amorphous Te77As23 was studied in r2SCAN+rVV10 (remark: a learned potential made the glass), where its vibrational contribution to the entropy at 300 K equals 5.94 k_B per atom and its E_ZPE equals 18.4 meV/atom.
Within DFT-r2SCAN, amorphous Fe59Mn17Ta16Mo8 (remark: a learned potential made the glass; some cells are partly ordered) is found to have a vibrational contribution to the entropy at 300 K of 3.81 k_B per atom and an E_ZPE of 34.2 meV/atom.
Within DFT-r2SCAN, amorphous Co63B19Fe13Cr5 (remark: a learned potential made the glass) is found to have a vibrational contribution to the entropy at 300 K of 3.05 k_B per atom and an E_ZPE of 48.0 meV/atom.
amorphous Al2O3-HfO2-SrO (molar ratio 37.9:55.2:6.9) was studied in r2SCAN+rVV10 (remark: a learned potential made the glass), where its vibrational contribution to the entropy at 300 K equals 2.04 k_B per atom and its E_ZPE equals 78.9 meV/atom.
amorphous Al2O3-La2O3-B2O3-SiO2 (molar ratio 40.4:21.1:14:24.6) was studied in r2SCAN+rVV10 (remark: a learned potential made the glass), where its vibrational contribution to the entropy at 300 K equals 1.97 k_B per atom and its E_ZPE equals 90.1 meV/atom.
amorphous HfO2/TiO2-doped ZrO2 (12 mol% HfO2 and 12 mol% TiO2) was studied in r2SCAN+rVV10 (remark: a learned potential made the glass), where its vibrational contribution to the entropy at 300 K equals 2.24 k_B per atom and its E_ZPE equals 69.2 meV/atom.
Within r2SCAN+rVV10, amorphous SiO2-P2O5-SrO (molar ratio 77.1:11.7:11.2) (remark: a learned potential made the glass; the cells have voids) is found to have a vibrational contribution to the entropy at 300 K of 1.85 k_B per atom and an E_ZPE of 102 meV/atom.
Within r2SCAN+rVV10, amorphous Ta2O5-HfO2-Nb2O5 (molar ratio 61.3:31.9:6.7) (remark: a learned potential made the glass) is found to have a vibrational contribution to the entropy at 300 K of 2.43 k_B per atom and an E_ZPE of 71.2 meV/atom.
Within r2SCAN+rVV10, amorphous Hf66Nb34 oxide (remark: a learned potential made the glass) is found to have a vibrational contribution to the entropy at 300 K of 2.41 k_B per atom and an E_ZPE of 69.3 meV/atom.
Within r2SCAN+rVV10, amorphous Ti51Si35Ta14 oxide (remark: a learned potential made the glass) is found to have a vibrational contribution to the entropy at 300 K of 2.02 k_B per atom and an E_ZPE of 84.9 meV/atom.
Within r2SCAN+rVV10, amorphous La95Zr5 oxide (remark: a learned potential made the glass) is found to have a vibrational contribution to the entropy at 300 K of 3.25 k_B per atom and an E_ZPE of 47.4 meV/atom.
Within r2SCAN+rVV10, amorphous As46Se33Ge21 (remark: a learned potential made the glass) is found to have a vibrational contribution to the entropy at 300 K of 4.63 k_B per atom and an E_ZPE of 28.6 meV/atom.
Within r2SCAN+rVV10, amorphous C86H14 at 2.165 g/cm³ (remark: a learned potential made the glass) is found to have a vibrational contribution to the entropy at 300 K of 0.646 k_B per atom and an E_ZPE of 186 meV/atom.
amorphous Fe49Co31B20 was studied in DFT-r2SCAN (remark: a learned potential made the glass), where its vibrational contribution to the entropy at 300 K equals 3.01 k_B per atom and its E_ZPE equals 49.0 meV/atom.
Within r2SCAN+rVV10, amorphous Hf68Zr23Al9 oxide (remark: a learned potential made the glass) is found to have a vibrational contribution to the entropy at 300 K of 2.33 k_B per atom and an E_ZPE of 69.5 meV/atom.
amorphous (B2O3)0.71(BaO)0.2(Al2O3)0.09 was studied in r2SCAN+rVV10 (remark: a learned potential made the glass), where its vibrational contribution to the entropy at 300 K equals 1.79 k_B per atom and its E_ZPE equals 119 meV/atom.
amorphous HfO2-Y2O3-SiO2 (molar ratio 80:8.1:11.9) was studied in r2SCAN+rVV10 (remark: a learned potential made the glass), where its vibrational contribution to the entropy at 300 K equals 2.38 k_B per atom and its E_ZPE equals 70.6 meV/atom.
Within r2SCAN+rVV10, amorphous Si0.666N0.332H0.002 (2.9 g/cc) (remark: a learned potential made the glass) is found to have a vibrational contribution to the entropy at 300 K of 1.74 k_B per atom and an E_ZPE of 88.9 meV/atom.
Within DFT-r2SCAN, amorphous Mo41B40W19 (remark: a learned potential made the glass) is found to have a vibrational contribution to the entropy at 300 K of 2.74 k_B per atom and an E_ZPE of 60.3 meV/atom.
amorphous SiO2-CaO-Al2O3 (molar ratio 56.5:30.5:13) was studied in r2SCAN+rVV10 (remark: a learned potential made the glass), where its vibrational contribution to the entropy at 300 K equals 1.91 k_B per atom and its E_ZPE equals 91.4 meV/atom.
amorphous Fe69Ni16B15 was studied in DFT-r2SCAN (remark: a learned potential made the glass), where its vibrational contribution to the entropy at 300 K equals 3.19 k_B per atom and its E_ZPE equals 44.6 meV/atom.
Within DFT-r2SCAN, amorphous Co63Nb20Ta10Fe7 (remark: a learned potential made the glass; some cells are partly ordered) is found to have a vibrational contribution to the entropy at 300 K of 3.87 k_B per atom and an E_ZPE of 33.0 meV/atom.
amorphous Se62As18Ge14Ga6 was studied in r2SCAN+rVV10 (remark: a learned potential made the glass), where its vibrational contribution to the entropy at 300 K equals 4.82 k_B per atom and its E_ZPE equals 27.7 meV/atom.
Within r2SCAN+rVV10, amorphous Zr91Hf9 oxide (remark: a learned potential made the glass) is found to have a vibrational contribution to the entropy at 300 K of 2.25 k_B per atom and an E_ZPE of 68.2 meV/atom.
Within r2SCAN+rVV10, amorphous Si64N21H8O7 at 2.140 g/cm³ (remark: a learned potential made the glass) is found to have a vibrational contribution to the entropy at 300 K of 1.88 k_B per atom and an E_ZPE of 92.2 meV/atom.
amorphous Si0.61Ca0.39O0.72N0.59 was studied in r2SCAN+rVV10 (remark: a learned potential made the glass), where its vibrational contribution to the entropy at 300 K equals 1.83 k_B per atom and its E_ZPE equals 91.5 meV/atom.
amorphous Ta2O5-La2O3 (molar ratio 75:25) was studied in r2SCAN+rVV10 (remark: a learned potential made the glass), where its vibrational contribution to the entropy at 300 K equals 2.56 k_B per atom and its E_ZPE equals 68.1 meV/atom.
Within DFT-r2SCAN, amorphous Ni68Si27Ta5 (remark: a learned potential made the glass) is found to have a vibrational contribution to the entropy at 300 K of 3.36 k_B per atom and an E_ZPE of 41.9 meV/atom.
Within r2SCAN+rVV10, amorphous Hf0.88Al0.12O0.95N0.66 (remark: a learned potential made the glass) is found to have a vibrational contribution to the entropy at 300 K of 2.41 k_B per atom and an E_ZPE of 70.0 meV/atom.
Within DFT-r2SCAN, amorphous Co66B28W6 (remark: a learned potential made the glass) is found to have a vibrational contribution to the entropy at 300 K of 2.83 k_B per atom and an E_ZPE of 53.5 meV/atom.
Within r2SCAN+rVV10, amorphous Te52Se43P5 (remark: a learned potential made the glass) is found to have a vibrational contribution to the entropy at 300 K of 5.75 k_B per atom and an E_ZPE of 21.0 meV/atom.
amorphous B15C80Si5 (2.049 g/cc) was studied in r2SCAN+rVV10 (remark: a learned potential made the glass), where its vibrational contribution to the entropy at 300 K equals 0.871 k_B per atom and its E_ZPE equals 147 meV/atom.